TiRh2NiB (space group P4/mmm); r2SCAN meta-GGA; unit cell volume 62.76 Å³; number of atoms in the cell 5
Mo2CGe (space group P63/mmc); GGA-PBEsol; unit cell volume (8 atoms) 104.3 Å³